Calculated properties

We ran r2SCAN on Sr9Sn3N2 (P-3m1) and found that its number of electrons per f.u. not assigned to any atom is 0.41.